first-order quasi-harmonic phonons in HSE06 (with r2SCAN's k-mesh correction) run on LuOs₂Si₂ [No. 139] finished: volume at 300 K with vibrations by HSE06 = 16.40 Å³ per atom, share of the positive part of the expansion at 300 K that modes with a negative Grüneisen parameter cancel, by HSE06 = 0.00 %